According to r²SCAN+rVV10, Li2Sr2UTe5 in C2/m has a U 6d orbital occupancy per atom of 2.4, a U 5f orbital occupancy per atom of 3.0, a centroid of the occupied U 5f PDOS (E_VBM = 0) of -0.78 eV, a Te 5s orbital occupancy per atom of 1.8, a centroid of the occupied Te 5s PDOS (E_VBM = 0) of -10.51 eV and a Te 5p orbital occupancy per atom of 4.9.

According to r²SCAN+rVV10, SrTlBr3 in P21/m, No. 11 has a thallium electric field gradient (V_zz) of -4.60 ×10²¹ V/m², a (V_xx − V_yy)/V_zz at the Tl site of 0.85, a strontium electric field gradient (V_zz) of 2.69 ×10²¹ V/m², a (V_xx − V_yy)/V_zz at the Sr site of 0.12, a Sr quadrupolar coupling constant C_Q (absolute value) of 19.8 MHz and a highest-frequency Sr NQR line of 3.30 MHz.